First-principles data

| Formula | Space group | Case | Method | Electron mobility along the field by Monte Carlo [cm²/(V s)] |
|---|---|---|---|---|
| 1T-GeS2 | P-3m1 | bands: hse06, direction: fastest, kelvin: 300, field: 100, length: 50 | ensemble Monte Carlo (on r2SCAN's valleys corrected by HSE06) | 170 |